First-principles data

Q: What does r²SCAN + spin-orbit coupling give for holes in TmSb (Fm-3m) (remark: The undoped crystal's own electrons and holes change the coefficient by 10 μV/K or more up to 10²¹ per cm³ at 300 K, up to 10²¹ at 600 K and up to 10²¹ at 900 K, and the second set's often at heavier doping and lower temperature too. Those values, of which some even have their sign reversed, hang on the overlap, and on giving electrons and holes the same relaxation time. r2SCAN can close a real gap. In the DFT code and without spin-orbit coupling, HSE06 gives these bands no gap)?
A: The maximum power factor per unit relaxation time (PF/τ) at 300 K is 0.028 ×10¹⁰ W/(m K² s), the maximum power factor per unit relaxation time (PF/τ) at 600 K is 0.18 ×10¹⁰ W/(m K² s) and the maximum power factor per unit relaxation time (PF/τ) at 900 K is 0.55 ×10¹⁰ W/(m K² s).

Task: estimate the r²SCAN + spin-orbit coupling result for hole carriers in orthorhombic MgSr<sub>4</sub>Si<sub>2</sub>N<sub>6</sub> (Fddd, No. 70).
Answer: maximum power factor per unit relaxation time (PF/τ) at 300 K 17 ×10¹⁰ W/(m K² s), maximum power factor per unit relaxation time (PF/τ) at 600 K 28 ×10¹⁰ W/(m K² s) and maximum power factor per unit relaxation time (PF/τ) at 900 K 36 ×10¹⁰ W/(m K² s)

Q: What does r²SCAN + spin-orbit coupling give for hole carriers in monoclinic KSb<sub>2</sub> (C2/m, No. 12) (remark: The undoped crystal's own electrons and holes change the coefficient by 10 μV/K or more up to 10¹⁹ per cm³ at 600 K and up to 10²⁰ at 900 K, and the second set's often at heavier doping and lower temperature too. Those values, of which some even have their sign reversed, hang on the gap, and on giving electrons and holes the same relaxation time. r2SCAN usually makes a gap too narrow. HSE06 gives these bands a gap of 0.64 eV)?
A: The maximum power factor per unit relaxation time (PF/τ) at 300 K is 22 ×10¹⁰ W/(m K² s), the maximum power factor per unit relaxation time (PF/τ) at 600 K is 38 ×10¹⁰ W/(m K² s) and the maximum power factor per unit relaxation time (PF/τ) at 900 K is 47 ×10¹⁰ W/(m K² s).

Task: estimate the HSE06 + spin-orbit coupling result for electron carriers in trigonal Cd<sub>2</sub>SeS (P3m1, No. 156).
Answer: maximum power factor per unit relaxation time (PF/τ) at 300 K 1.5 ×10¹⁰ W/(m K² s), maximum power factor per unit relaxation time (PF/τ) at 600 K 4.2 ×10¹⁰ W/(m K² s) and maximum power factor per unit relaxation time (PF/τ) at 900 K 7.5 ×10¹⁰ W/(m K² s)

Q: What does HSE06 + spin-orbit coupling give for electron carriers in tetragonal Sn<sub>2</sub>CdBeAs<sub>4</sub> (I-42m, No. 121)?
A: The maximum power factor per unit relaxation time (PF/τ) at 300 K is 4.3 ×10¹⁰ W/(m K² s), the maximum power factor per unit relaxation time (PF/τ) at 600 K is 12 ×10¹⁰ W/(m K² s) and the maximum power factor per unit relaxation time (PF/τ) at 900 K is 23 ×10¹⁰ W/(m K² s).

Q: What does HSE06 + spin-orbit coupling give for electron carriers in monoclinic WBiSbO<sub>6</sub> (C2, No. 5)?
A: The maximum power factor per unit relaxation time (PF/τ) at 300 K is 6.8 ×10¹⁰ W/(m K² s), the maximum power factor per unit relaxation time (PF/τ) at 600 K is 13 ×10¹⁰ W/(m K² s) and the maximum power factor per unit relaxation time (PF/τ) at 900 K is 20 ×10¹⁰ W/(m K² s).

Q: What does r²SCAN + spin-orbit coupling give for electron carriers in monoclinic HfSrF<sub>6</sub> (P2<sub>1</sub>/c, No. 14)?
A: The maximum power factor per unit relaxation time (PF/τ) at 300 K is 1.4 ×10¹⁰ W/(m K² s) and the maximum power factor per unit relaxation time (PF/τ) at 600 K is 2.9 ×10¹⁰ W/(m K² s).

Task: estimate the HSE06 + spin-orbit coupling result for electron carriers in rhombohedral Ag<sub>3</sub>SF (R3, No. 146).
Answer: maximum power factor per unit relaxation time (PF/τ) at 300 K 2.3 ×10¹⁰ W/(m K² s), maximum power factor per unit relaxation time (PF/τ) at 600 K 6.4 ×10¹⁰ W/(m K² s) and maximum power factor per unit relaxation time (PF/τ) at 900 K 11 ×10¹⁰ W/(m K² s)